Within r2SCAN+rVV10, the lithium strontium antimonide LiSrSb (space group No. 62) is found to have a gap slope with pressure of -52.1 meV/GPa, a computed gap slope with log volume of 1.92 eV, a computed least direct gap slope with log volume of 1.92 eV and a hydrostatic bulk modulus of 36.8 GPa. Within r2SCAN+rVV10, Cs6OCl4 (space group No. 167) is found to have a quadrupole coupling size (O) of 0.083 MHz and a highest NQR line (O) of 0.025 MHz. Within PET-MAD-S 1.6 (machine-learned potential), the lead cadmium tin telluride Pb3CdSnTe5 (space group No. 160) (R3m order with 21% unlike pairs) is found to have a formation energy of -0.45 eV/atom. Within r2SCAN+rVV10, Si92H8 glass (at.%, mass density 2.414 g cm⁻³) (remark: a learned potential made the glass; this method failed its lab check; its conductivities tend to be low) is found to have a Allen-Feldman thermal conductivity (100 K) of 0.446 W/(m K), a Allen-Feldman thermal conductivity (150 K) of 0.583 W/(m K), a Allen-Feldman thermal conductivity (200 K) of 0.663 W/(m K), a Allen-Feldman thermal conductivity (250 K) of 0.710 W/(m K), a Allen-Feldman thermal conductivity (400 K) of 0.774 W/(m K) and a Allen-Feldman thermal conductivity (500 K) of 0.790 W/(m K). the Ba-Au compound BaAu2 (space group No. 191) was studied in r2SCAN+SOC (remark: The undoped crystal's own electrons and holes change the coefficient by 10 μV/K or more up to 10²¹ per cm³ at 300 K, up to 10²¹ at 600 K and up to 10²¹ at 900 K, and the second set's often at heavier doping and lower temperature too. Those values, of which some even have their sign reversed, hang on the overlap, and on giving electrons and holes the same relaxation time. r2SCAN can close a real gap. HSE06 gives these bands no gap), where its undoped Seebeck coefficient (300 K) equals -7 μV/K, its undoped Seebeck coefficient (600 K) equals -13 μV/K and its undoped Seebeck coefficient (900 K) equals -17 μV/K. Within r2SCAN+SOC, the Mg-Zn-Ga compound Mg4Zn3Ga (space group No. 123) is found to have a volume of 17.7 Å³/atom. Ta4Al2CN (space group No. 164) was studied in LDA, where its density of states within about 0.4 eV of the Fermi level equals 0.309 states/eV per atom. Within HSE06, Ag4(SO4)Te (space group No. 198) is found to have a computed band gap of 1.82 eV. the strontium nickel gold antimonide Sr2Ni3AuSb4 (space group No. 115) was studied in r2SCAN, where its resistivity times mean free path along worst axis equals 26.4 ×10⁻¹⁶ Ω m². the Fe-Ir compound Fe5Ir4 (space group No. 139) was studied in r2SCAN, where its bulk modulus equals 230 GPa. Mg2Sc2O5 (space group P-1) was studied in r2SCAN, where its computed least direct gap equals 4.85 eV. Within r2SCAN with HSE06 band edges, a N atom occupying an O lattice site (N(O)) in CaMgGe2O6 (space group No. 15) (site 8f at 0.14 0.03 0.01) is found to have a transition level above valence band (+3/+1) of 0.68 eV, a transition level below conduction band (+3/+1) of 4.50 eV, a transition level above valence band (+1/0) of 1.61 eV, a transition level below conduction band (+1/0) of 3.56 eV, a transition level above valence band (0/-1) of 2.11 eV and a transition level below conduction band (0/-1) of 3.07 eV.